First-principles data

## Sc6Rh2Al (space group Immm)
r²SCAN results
ρ × λ (worst axis): 41.3 ×10⁻¹⁶ Ω m²

## Sc6ZnIn (space group P4/mmm)
r²SCAN results
ρ × λ (worst axis): 27.2 ×10⁻¹⁶ Ω m²
transport spin polarisation: 21 %

## MgNb2Ir3 (space group P4/mmm)
r²SCAN results
ρ × λ (worst axis): 11.9 ×10⁻¹⁶ Ω m²

## ScRh4Sn6 (space group I-42m)
r²SCAN results
ρ × λ (worst axis): 24.2 ×10⁻¹⁶ Ω m²

## La5Zr2S12 (space group C2/m)
r2SCAN+rVV10 results
ρ × λ (worst axis): 165 ×10⁻¹⁶ Ω m²

## Al2ZnMg2 (space group P4/mbm, tetragonal)
r²SCAN results
ρ × λ (worst axis): 15.1 ×10⁻¹⁶ Ω m²

## Au9Pd2Sr3 (space group Immm, orthorhombic)
r²SCAN results
ρ × λ (worst axis): 34.2 ×10⁻¹⁶ Ω m²

## La6As2PTe3 (space group C2/m, monoclinic)
r2SCAN+rVV10 results
ρ × λ (worst axis): 36.8 ×10⁻¹⁶ Ω m²

## SnRh6La2B (space group R-3m, rhombohedral)
r²SCAN results
ρ × λ (worst axis): 24.4 ×10⁻¹⁶ Ω m²

## CuSc2Sb (space group Amm2, orthorhombic)
r²SCAN results
ρ × λ (worst axis): 26.6 ×10⁻¹⁶ Ω m²
transport spin polarisation: 8 %

## ZnPdSr4 (space group C2/c, monoclinic)
r²SCAN results
ρ × λ (worst axis): 53.9 ×10⁻¹⁶ Ω m²
transport spin polarisation: -17 %

## InAu14Cu (space group Amm2, orthorhombic)
r²SCAN results
ρ × λ (worst axis): 12.1 ×10⁻¹⁶ Ω m²